We ran r2SCAN on Hf₅AuSb₃ [P6₃/mcm] and found that its formation energy per atom is -0.6 eV atom⁻¹.
We ran r2SCAN on K₃Th₂NpN₆ [C2/m] and found that its b-axis hole effective mass is 0.98 mₑ and its m*_h,a is 0.99 mₑ.
We ran r2SCAN on tripod kagome Gd₃Mg₂Sb₃O₁₄ and found that its nearest-neighbour bond length d(Sb–O) is 1.94 angstrom, its nearest-neighbour bond length d(Mg–O) is 2.00 angstrom and its nearest-neighbour bond length d(Gd–O) is 2.30 angstrom.
When HfNi₂Zn [P6₃/mmc] is calculated with r2SCAN, the absorptive part of the interband relative permittivity at 0.5 eV is 74, the absorptive part of the interband relative permittivity at 0.75 eV is 47, the absorptive part of the interband relative permittivity at 1 eV is 23, the absorptive part of the interband relative permittivity at 1.25 eV is 23, the absorptive part of the interband relative permittivity at 1.5 eV is 24 and the absorptive part of the interband relative permittivity at 2 eV is 16.